DFT results

- Ag3Au4Zn4 in P-1, triclinic: r2SCAN meta-GGA states at Fermi level with spin-orbit coupling 0.24 per eV per atom